Calculated properties

Crystal; Symmetry; Theory; Result
tetragonal CoFe4Si; P4/mmm, no. 123; MACE-MPA-0 (machine-learned potential); conventional cell volume (6 atoms) 68.45 Å³
rhombohedral Zn2Mg2CdSe5; R3m, no. 160; PBEsol; "unit cell volume (hexagonal axes) 748.7 Å³; number of atoms in the cell 30"